Task: estimate the DFT-r2SCAN result for AlTiZr₂ (Fm-3m).
Answer: real part of the dielectric constant at a wavelength of 633 nm 7.6 and imaginary part of the dielectric function at 633 nm 20

Q: What does DFT-r2SCAN give for AuNi₂MnN (P4/mmm)?
A: The real part of the dielectric constant at a wavelength of 633 nm is 4.4 and the imaginary part of the dielectric function at 633 nm is 18.

Task: estimate the DFT-r2SCAN result for CaAg2As2 (I4/mmm).
Answer: real part of the dielectric constant at a wavelength of 633 nm -1.4 and imaginary part of the dielectric function at 633 nm 14

Q: What does r2SCAN+U give for tetragonal spinel copper manganite?
A: The real part of the dielectric constant at a wavelength of 633 nm is -1.8 and the imaginary part of the dielectric function at 633 nm is 6.7.

Task: estimate the DFT-r2SCAN result for ZnIrCa₄ (C2/c).
Answer: real part of the dielectric constant at a wavelength of 633 nm -8.0 and imaginary part of the dielectric function at 633 nm 11

Task: estimate the r2SCAN+rVV10 result for BiSb (Pmma).
Answer: real part of the dielectric constant at a wavelength of 633 nm -13 and imaginary part of the dielectric function at 633 nm 44

Q: What does DFT-r2SCAN give for cerium monosilicide (Pnma)?
A: The real part of the dielectric constant at a wavelength of 633 nm is 6.1 and the imaginary part of the dielectric function at 633 nm is 15.

Q: What does DFT-r2SCAN give for GaCa (Pnma)?
A: The real part of the dielectric constant at a wavelength of 633 nm is -3.9 and the imaginary part of the dielectric function at 633 nm is 14.

Task: estimate the DFT-r2SCAN result for Mg2Bi (I4/mmm).
Answer: real part of the dielectric constant at a wavelength of 633 nm 5.7 and imaginary part of the dielectric function at 633 nm 28

Task: estimate the DFT-r2SCAN result for Ni5Al (P-62m).
Answer: real part of the dielectric constant at a wavelength of 633 nm -11 and imaginary part of the dielectric function at 633 nm 19

Q: What does DFT-r2SCAN give for Ru₅Nb₄Zr (P4/mmm)?
A: The real part of the dielectric constant at a wavelength of 633 nm is 13 and the imaginary part of the dielectric function at 633 nm is 23.

Q: What does DFT-r2SCAN give for SrAlSi (P-6m2)?
A: The real part of the dielectric constant at a wavelength of 633 nm is 8.6 and the imaginary part of the dielectric function at 633 nm is 5.0.

Q: What does DFT-r2SCAN give for Ga₂ZnAg₉ (P4/mmm)?
A: The real part of the dielectric constant at a wavelength of 633 nm is -21 and the imaginary part of the dielectric function at 633 nm is 6.8.

Q: What does DFT-r2SCAN give for Al₂Cu₃Ba (Cmcm)?
A: The real part of the dielectric constant at a wavelength of 633 nm is -1.5 and the imaginary part of the dielectric function at 633 nm is 19.

Task: estimate the DFT-r2SCAN result for Ca5Mg2Zn2Ga (P4/mbm).
Answer: real part of the dielectric constant at a wavelength of 633 nm -8.5 and imaginary part of the dielectric function at 633 nm 9.0

Q: What does DFT-r2SCAN give for Sc6GaS5 (C2/m)?
A: The real part of the dielectric constant at a wavelength of 633 nm is 0.19 and the imaginary part of the dielectric function at 633 nm is 12.

Q: What does DFT-r2SCAN give for In₅RhSc₆ (Cmmm)?
A: The real part of the dielectric constant at a wavelength of 633 nm is 0.51 and the imaginary part of the dielectric function at 633 nm is 18.

Task: estimate the DFT-r2SCAN result for Hf4InSnC2 (P-6m2).
Answer: real part of the dielectric constant at a wavelength of 633 nm 0.78 and imaginary part of the dielectric function at 633 nm 16

Q: What does DFT-r2SCAN give for UB₂C (R-3m)?
A: The real part of the dielectric constant at a wavelength of 633 nm is 2.5 and the imaginary part of the dielectric function at 633 nm is 16.

Q: What does DFT-r2SCAN give for Au₂Ag₃Mg₃ (Pmmm)?
A: The real part of the dielectric constant at a wavelength of 633 nm is -23 and the imaginary part of the dielectric function at 633 nm is 7.9.

Q: What does DFT-r2SCAN give for TaNb2W (P4/mmm)?
A: The real part of the dielectric constant at a wavelength of 633 nm is -0.31 and the imaginary part of the dielectric function at 633 nm is 20.

Task: estimate the DFT-r2SCAN result for PdNiSr₂N (P4/mmm).
Answer: real part of the dielectric constant at a wavelength of 633 nm 6.0 and imaginary part of the dielectric function at 633 nm 14

Q: What does DFT-r2SCAN give for Mg2AgGa3 (Pmm2)?
A: The real part of the dielectric constant at a wavelength of 633 nm is -26 and the imaginary part of the dielectric function at 633 nm is 36.

Task: estimate the DFT-r2SCAN result for Ni₂YCaGe₄ (Amm2).
Answer: real part of the dielectric constant at a wavelength of 633 nm 3.0 and imaginary part of the dielectric function at 633 nm 13